compound; space group; theory; remark; result
tetragonal Y2CoZn; P4/mmm; HSE06; other calculations of this phase find no net moment; M_tot 0.71 μB per formula unit
NaLiNi2F7; C2/m; PBE+U; another spin order may be lower; net moment per formula unit 2.00 μB
orthorhombic Ti3WO8; Immm; mBEEF; another spin order may be lower; net magnetic moment per f.u. 1.97 Bohr magnetons
orthorhombic MnFeO3; Ibca; r²SCAN+U; the magnetic order is undecided; net magnetic moment 0.00 μB/formula unit
rhombohedral Gd2C; R-3m; r2SCAN; -; net magnetic moment 15.49 μB per formula unit
monoclinic PbGdAgSe3; P2_1/m; r²SCAN+rVV10; -; net magnetic moment per f.u. 0.00 Bohr magnetons
cubic NiP2; Pa-3; r2SCAN; -; total magnetic moment per formula unit 0.00 μB
orthorhombic ZrIrAu; Cmcm; r2SCAN; -; total magnetic moment 0.00 μB per formula unit
orthorhombic Ti2Rh5Ga; Pbam; r2SCAN; -; magnetic moment 0.00 μB per formula unit
monoclinic SiPN3; Cc; r²SCAN+rVV10; -; net magnetic moment 0.00 μB per formula unit
rhombohedral Ag2ZnMn3O8; R-3m; PBE+U; another spin order may be lower; magnetic moment 9.00 μB per formula unit
Ag2MnPdF6; P4/mmm; r²SCAN+U; -; total magnetic moment 0.00 μB per formula unit
hexagonal Y3Cu2Ge3; P-62m; PBE; -; total magnetic moment 0.00 μB/formula unit
triclinic Cu3(TeO3)Cl3; P-1; r²SCAN+U; -; net magnetic moment per f.u. 0.00 Bohr magnetons
hexagonal RbNaGa2As2; P-6m2; r2SCAN; -; net moment 0.00 μB/formula unit
hexagonal GdNi5; P6/mmm; PBEsol; -; total spin moment per formula unit 8.21 μB
rhombohedral P4N3Cl11; R3; r²SCAN+D4; -; magnetic moment 0.00 μB/formula unit
Pb2GaNbO6; R3; r2SCAN; -; total spin moment 0.00 μB per formula unit
YbTaB2; Amm2; r2SCAN; -; magnetic moment 0.00 μB/formula unit
Ni3ZnSi2; P1; r2SCAN; -; magnetic moment 0.00 μB/formula unit
orthorhombic CrAsTe; Pca2_1; HSE06; -; net magnetic moment per f.u. 3.0 Bohr magnetons
trigonal NaPO3; P3_1; HSE06; -; magnetic moment per formula unit 0.00 μB
orthorhombic Cu4S3; P2_12_12; r2SCAN; the magnetic order is undecided; magnetic moment 0.19 μB per formula unit
trigonal KCuMgTe2; P3m1; r2SCAN; -; net magnetic moment per f.u. 0.00 Bohr magnetons
tetragonal Y3Co2B2N3; I4/mmm; r2SCAN; -; magnetic moment 0.00 μB per formula unit
tetragonal Hf2Ni9Ga; P4/mmm; r2SCAN; -; total spin moment 0.54 μB per formula unit
monoclinic CeP5; P2_1/m; HSE06; other calculations of this phase find no net moment; total spin moment 0.99 μB/formula unit
triclinic Ni3VO5; P-1; r²SCAN+U; the magnetic order is undecided; total spin moment 2.00 μB/formula unit
Cu16Hg7OsSi8Te24S8; Cm; r²SCAN+rVV10; -; magnetic moment 0.00 μB/formula unit
Ir2Te2IBr; Pmm2; r²SCAN+rVV10; -; total spin moment 0.00 μB/formula unit
Sc4TiTe3; Pm-3m; PBEsol; "doubtful; another spin order may be lower"; net magnetic moment 1.24 μB per formula unit
triclinic SbB3S6; P-1; r²SCAN+rVV10; -; magnetic moment 0.00 μB per formula unit